Simulation summary

| compound | symmetry | system | functional | remark | result |
|---|---|---|---|---|---|
| As3 La1 Zn3 | Pnma, #62 | lanthanum self-interstitial (La_i) | HSE06 | further charges may be stable | (3+/2+) level relative to the valence band maximum 0.39 eV; (3+/2+) level's depth below the conduction band minimum 0.05 eV; (2+/+) level relative to the valence band maximum 0.42 eV; (2+/+) level's depth below the conduction band minimum 0.02 eV; (+/0) level relative to the valence band maximum 0.44 eV; donor ionization energy (+/0) 0.00 eV |
| strontianite (SrCO3) | Pnma | interstitial Cu | r2SCAN with HSE06 band edges | further charges may be stable | (2+/+) level relative to the valence band maximum 0.93 eV; (2+/+) level's depth below the conduction band minimum 5.52 eV; (+/-) level relative to the valence band maximum 4.97 eV; (+/-) level's depth below the conduction band minimum 1.47 eV |
| Sr6ScAl(BO3)6 | R-3 | Be on B's site | r2SCAN with HSE06 band edges | - | (+/0) level relative to the valence band maximum 1.25 eV; donor ionization energy (+/0) 5.64 eV; acceptor ionization energy (0/-) 1.35 eV; (0/-) level's depth below the conduction band minimum 5.54 eV |
| La2Si2O7 | C2/m | Mg on La's site | DD-RSH-CAM | further charges may be stable | acceptor ionization energy (0/-) 2.54 eV; (0/-) level's depth below the conduction band minimum 5.60 eV |
| Al4 O8 Ti1 | C2/m, #12 | chlorine replacing oxygen (ClO), lattice site 4i, frac. coords [0.44, 0, 0.08] | HSE06 | further charges may be stable | (+/0) level relative to the valence band maximum 3.38 eV; donor ionization energy (+/0) 0.79 eV |
| CdZnSe2 | I-42d | Zn vacancy | r2SCAN+rVV10 with HSE06 band edges | further charges may be stable | (-/2-) level relative to the valence band maximum 0.89 eV; (-/2-) level's depth below the conduction band minimum 1.02 eV |
| wurtzite ZnS | - | vacancy on the sulfur sublattice (VS) | DD-RSH-CAM | - | (2+/0) level relative to the valence band maximum 1.90 eV; (2+/0) level's depth below the conduction band minimum 2.26 eV; acceptor ionization energy (0/-) 3.77 eV; (0/-) level's depth below the conduction band minimum 0.38 eV; (-/2-) level relative to the valence band maximum 3.80 eV; (-/2-) level's depth below the conduction band minimum 0.35 eV |
| 4H-SiC | P63mc, #186 | fluorine-phosphorus pair (FC–PC) | HSE06 | F_C–P_C(+4) may not be converged | (4+/2+) level relative to the valence band maximum 0.21 eV; (4+/2+) level's depth below the conduction band minimum 2.93 eV |
| ordered In0.25Ga0.75N | Cm, #8 | magnesium replacing gallium (MgGa), Wyckoff position 2a (0.75, 0, 0.09) | r2SCAN with HSE06 band edges | - | acceptor ionization energy (0/-) 0.07 eV; (0/-) level's depth below the conduction band minimum 2.11 eV |
| Mg2 O8 Pt3 | C2/m, #12 | aluminum replacing magnesium (AlMg) | HSE06 | - | (+/0) level relative to the valence band maximum 1.90 eV; donor ionization energy (+/0) 1.14 eV; acceptor ionization energy (0/-) 2.36 eV; (0/-) level's depth below the conduction band minimum 0.68 eV |
| Bi1 Se2 | C2/m, #12 | chlorine replacing selenium (ClSe), lattice site 4i, frac. coords [0.35, 0, 0.39] | r2SCAN+rVV10 with HSE06 band edges | - | (+/0) level relative to the valence band maximum 1.03 eV; donor ionization energy (+/0) 0.00 eV |
| Ta3N5 | Cmcm | O on N's site, site 8f at 0 0.05 0.12 | HSE06 | further charges may be stable | (+/0) level relative to the valence band maximum 2.24 eV; donor ionization energy (+/0) 0.00 eV |
| Ga2 O9 Y4 | P21/c, #14 | chromium replacing gallium (CrGa), at (0.45, 0.17, 0.12) on a 4e lattice site | r2SCAN with HSE06 band edges | - | acceptor ionization energy (0/-) 4.29 eV; (0/-) level's depth below the conduction band minimum 1.04 eV; (-/2-) level relative to the valence band maximum 4.30 eV; (-/2-) level's depth below the conduction band minimum 1.04 eV; (2-/3-) level relative to the valence band maximum 5.00 eV; (2-/3-) level's depth below the conduction band minimum 0.34 eV |
| F6 Sn1 Zn1 | R-3, #148 | fluorine self-interstitial (F_i) | r2SCAN with HSE06 band edges | - | (+/0) level relative to the valence band maximum 1.16 eV; donor ionization energy (+/0) 5.20 eV; acceptor ionization energy (0/-) 2.39 eV; (0/-) level's depth below the conduction band minimum 3.97 eV |
| rutile GeO2 | P42/mnm, #136 | germanium–oxygen divacancy (VGe–VO) | HSE06 | v_Ge–v_O(-4) may not be converged; v_Ge–v_O can rearrange into a lower defect; at or just beyond a band edge in HSE06 | (2-/4-) level relative to the valence band maximum 3.97 eV; (2-/4-) level's depth below the conduction band minimum -0.23 eV |
| a-Ta28.57O71.43 | - | gold replacing tantalum (AuTa), mean across sites | HSE06 | this method failed its lab check; a learned potential made the glass | (3-/4-) level relative to the valence band maximum 2.70 eV; (3-/4-) level's depth below the conduction band minimum 2.18 eV; (0/2-) level relative to the valence band maximum 1.83 eV; (0/2-) level's depth below the conduction band minimum 3.06 eV; (2-/4-) level relative to the valence band maximum 2.96 eV; (2-/4-) level's depth below the conduction band minimum 1.93 eV |